Calculated properties

Crystal & Space group & Theory & Result \\
\hline
In3PBi2 & P4/mmm & HSE06 & cell volume 156.1 Å³; number of atoms in the cell 6; volume per atom 26.01 Å³ \\
Mg4Se3S & R3m & r2SCAN+rVV10 & cell volume (hexagonal axes) 602.9 Å³; number of formula units Z 3 \\